Calculated properties

* orthorhombic lanthanum nickel germanide La2Ni2Ge (space group #71): DFT-r2SCAN volumetric mass density 7.69 g/cm³, formation energy with respect to competing phases 54 meV/atom, energy of cohesion 4.75 eV/atom, N(EF) 0.35 per eV per atom
* trigonal rubidium cadmium bismuth chloride RbCdBiCl6 (space group #149): DFT-HSE06 volumetric mass density 3.332 g/cm³, average distance from each atom to its closest neighbor 2.741 Å, lattice parameter a 7.021 Å, c-axis lattice parameter 7.234 Å, avg. distance from Cl to its 2 NNs 2.689 Å
* tetragonal La-Er-In compound LaEr2In3 (space group #123): DFT-PBEsol volumetric mass density 8.389 g/cm³, average distance from each atom to its closest neighbor 3.246 Å, lattice parameter a 3.738 Å, c-axis lattice parameter 11.59 Å, avg. NN distance at the Er site (8 neighbors) 3.220 Å
* rhombohedral yttrium molybdenum sulfide Y3MoS6 (space group #148): DFT-PBEsol (remark: not the ground state) volumetric mass density 4.324 g/cm³, average distance from each atom to its closest neighbor 2.518 Å, lattice parameter a 11.54 Å, c-axis lattice parameter 11.09 Å, S-site bond distance averaged over the first neighbor shell 2.798 Å
* FeSn2Te2F2 (space group P-4m2): DFT-r2SCAN volumetric mass density 6.11 g/cm³
* Ti9NbAl2 (space group P4/mmm): DFT-r2SCAN volumetric mass density 4.73 g/cm³
* tetragonal molybdenum indium oxide MoInO4 (space group #109): DFT-r2SCAN volumetric mass density 6.298 g/cm³, average distance from each atom to its closest neighbor 1.972 Å, lattice parameter a 6.718 Å, c-axis lattice parameter 6.421 Å, avg. distance from In to its 6 NNs 2.157 Å
* Rh2In2Sn (space group P-3m1): r2SCAN+rVV10 volumetric mass density 9.74 g/cm³, formation energy with respect to competing phases 15 meV/atom, energy of cohesion 4.57 eV/atom, N(EF) 0.40 per eV per atom
* monoclinic indium tin selenide In2SnSe4 (space group #12): r2SCAN+rVV10 volumetric mass density 5.85 g/cm³, formation energy with respect to competing phases 38 meV/atom, energy of cohesion 3.38 eV/atom
* monoclinic CaYFeNbO6 (space group #4): DFT-r2SCAN volumetric mass density 5.22 g/cm³, formation energy with respect to competing phases 42 meV/atom, energy of cohesion 6.42 eV/atom
* tetragonal platinum aluminum germanide PtAl4Ge (space group #123): DFT-r2SCAN volumetric mass density 5.843 g/cm³, average distance from each atom to its closest neighbor 2.554 Å, lattice parameter a 4.269 Å, c-axis lattice parameter 5.857 Å, avg. NN distance at the Ge site (8 neighbors) 2.643 Å
* orthorhombic potassium tantalum nitride KTaN2 (space group #61): DFT-r2SCAN volumetric mass density 5.69 g/cm³, formation energy with respect to competing phases -244 meV/atom, energy of cohesion 5.71 eV/atom
* orthorhombic ZnSiAsP (space group #24): DFT-r2SCAN volumetric mass density 4.11 g/cm³, formation energy with respect to competing phases 8 meV/atom, energy of cohesion 3.43 eV/atom
* triclinic SbB2O2F5 (space group #2): r2SCAN+rVV10 volumetric mass density 3.58 g/cm³, formation energy with respect to competing phases 23 meV/atom, energy of cohesion 5.21 eV/atom
* Sr5Au2 (space group C2/c): DFT-r2SCAN (remark: elastically unstable) volumetric mass density 5.03 g/cm³
* orthorhombic Co-Al compound CoAl3 (space group #63), NM calculation: DFT-r2SCAN volumetric mass density 4.29 g/cm³, energy of cohesion 4.20 eV/atom, N(EF) 0.298 per eV per atom